Hf4NbRu5 in P4/mmm by r²SCAN => 5d-projected electron count per Hf site in the occupied bands 2.9, hafnium 5d band centre (filled states only, Fermi level at zero) -3.32 eV, 4d-projected electron count per Nb site in the occupied bands 4.0, niobium 4d band centre (filled states only, Fermi level at zero) -3.46 eV, 4d-projected electron count per Ru site in the occupied bands 7.3, ruthenium 4d band centre (filled states only, Fermi level at zero) -3.21 eV
NbV2WMo5 in Cmc21 by r²SCAN => 4d-projected electron count per Mo site in the occupied bands 5.2, molybdenum 4d band centre (filled states only, Fermi level at zero) -2.57 eV
CsAgZn2Cl6 in C2/c by r2SCAN+rVV10 => 5p-projected electron count per Cs site in the occupied bands 6.0, band center ε_5p − E_VBM of occupied Cs states -6.90 eV, 4d-projected electron count per Ag site in the occupied bands 9.9, band center ε_4d − E_VBM of occupied Ag states -1.54 eV, 3d-projected electron count per Zn site in the occupied bands 10, band center ε_3d − E_VBM of occupied Zn states -6.02 eV
Rb3La3NpSe8 in R-3m by r2SCAN+rVV10 => 5f-projected electron count per Np site in the occupied bands 3.9, band center ε_5f − E_VBM of occupied Np states -0.53 eV, 4p-projected electron count per Se site in the occupied bands 4.8, band center ε_4p − E_VBM of occupied Se states -1.35 eV
TlYGeTe3 in P21/m by r2SCAN+rVV10 => 4p-projected electron count per Ge site in the occupied bands 2.3, 5s-projected electron count per Te site in the occupied bands 1.7, band center ε_5s − E_VBM of occupied Te states -10.77 eV, 5p-projected electron count per Te site in the occupied bands 4.4, band center ε_5p − E_VBM of occupied Te states -2.16 eV
K4NaCuAs2 in P63/mmc by r2SCAN+rVV10 => 3p-projected electron count per K site in the occupied bands 6.0, band center ε_3p − E_VBM of occupied K states -14.82 eV, 3d-projected electron count per Cu site in the occupied bands 9.8, band center ε_3d − E_VBM of occupied Cu states -2.18 eV, 4s-projected electron count per As site in the occupied bands 1.8, band center ε_4s − E_VBM of occupied As states -9.44 eV
Sr4BiSe2 in Cmcm by r2SCAN+rVV10 => 6s-projected electron count per Bi site in the occupied bands 1.8, band center ε_6s − E_VBM of occupied Bi states -10.36 eV, 6p-projected electron count per Bi site in the occupied bands 4.9, band center ε_6p − E_VBM of occupied Bi states -1.81 eV, 4p-projected electron count per Se site in the occupied bands 5.4, band center ε_4p − E_VBM of occupied Se states -3.73 eV
VCr2Si6 in C222 by r²SCAN => 3d-projected electron count per V site in the occupied bands 4.3, vanadium 3d band centre (filled states only, Fermi level at zero) -2.14 eV, 3d-projected electron count per Cr site in the occupied bands 5.6, chromium 3d band centre (filled states only, Fermi level at zero) -2.25 eV, 3p-projected electron count per Si site in the occupied bands 2.7, silicon 3p band centre (filled states only, Fermi level at zero) -5.20 eV
PdHfSe2 in P21/c by r2SCAN+rVV10 => 4d-projected electron count per Pd site in the occupied bands 9.1, band center ε_4d − E_VBM of occupied Pd states -3.34 eV, 5d-projected electron count per Hf site in the occupied bands 2.8, 4p-projected electron count per Se site in the occupied bands 4.5, band center ε_4p − E_VBM of occupied Se states -3.28 eV
Sr16Cu8O16(BO3)(CO3)7 in P1 by r²SCAN => 2p-projected electron count per O site in the occupied bands 5.0, oxygen 2p band centre (filled states only, Fermi level at zero) -3.70 eV
Y3OsO7 in C2221 by r²SCAN => 4d-projected electron count per Y site in the occupied bands 1.1, band center ε_4d − E_VBM of occupied Y states -3.53 eV, 5d-projected electron count per Os site in the occupied bands 5.2, band center ε_5d − E_VBM of occupied Os states -4.32 eV, 2p-projected electron count per O site in the occupied bands 4.9, band center ε_2p − E_VBM of occupied O states -3.25 eV
LaRhIrGe2 in I-4m2 by r²SCAN => 5d-projected electron count per Ir site in the occupied bands 8.0, iridium 5d band centre (filled states only, Fermi level at zero) -3.37 eV, 4s-projected electron count per Ge site in the occupied bands 1.3, germanium 4s band centre (filled states only, Fermi level at zero) -9.62 eV, 4p-projected electron count per Ge site in the occupied bands 2.7, germanium 4p band centre (filled states only, Fermi level at zero) -3.95 eV
GdNi4B in P6/mmm by r²SCAN => 5d-projected electron count per Gd site in the occupied bands 2.3, gadolinium 5d band centre (filled states only, Fermi level at zero) -3.06 eV, 4f-projected electron count per Gd site in the occupied bands 7.1, gadolinium 4f band centre (filled states only, Fermi level at zero) -4.80 eV, 3d-projected electron count per Ni site in the occupied bands 8.8, nickel 3d band centre (filled states only, Fermi level at zero) -2.15 eV
KAg2Sb2 in C2/m by r2SCAN+rVV10 => 5p-projected electron count per Sb site in the occupied bands 3.9, antimony 5p band centre (filled states only, Fermi level at zero) -2.62 eV
Sr2Cu4SnAs3 in P-4m2 by r²SCAN => 4s-projected electron count per As site in the occupied bands 1.7, arsenic 4s band centre (filled states only, Fermi level at zero) -11.17 eV, 4p-projected electron count per As site in the occupied bands 4.3, arsenic 4p band centre (filled states only, Fermi level at zero) -3.28 eV
Ce2Ni2In in P4/mbm by r²SCAN => 5d-projected electron count per Ce site in the occupied bands 2.6, cerium 5d band centre (filled states only, Fermi level at zero) -2.24 eV, 4f-projected electron count per Ce site in the occupied bands 1.0, cerium 4f band centre (filled states only, Fermi level at zero) -0.81 eV, 3d-projected electron count per Ni site in the occupied bands 8.8, nickel 3d band centre (filled states only, Fermi level at zero) -2.08 eV